Computed values

A random solid solution of (In0.896La0.104)2O3 [Ia-3, cubic] was studied in HSE06, where its computed energy gap including spin-orbit interaction equals 2.84 eV. Within r2SCAN, Fe3Ir8 [C2/m, monoclinic] is found to have a computed energy gap including spin-orbit interaction of 0.00 eV. Ba5PtTi24O54 [Pmm2] was studied in HSE06, where its computed energy gap including spin-orbit interaction equals 3.02 eV. V4FePt5 [P4/mmm] was studied in r2SCAN, where its computed energy gap including spin-orbit interaction equals 0.00 eV. Within r2SCAN, SrPdAuSn2 [I-4m2, tetragonal] is found to have a computed energy gap including spin-orbit interaction of 0.00 eV.